DFT results

| Crystal | Space group | Method | Volume of the unit cell (16 atoms) [Å³] | Volume per atom [Å³] |
|---|---|---|---|---|
| OS3Y4 | Cmmm, no. 65 | HISS | 305.4 | 19.08 |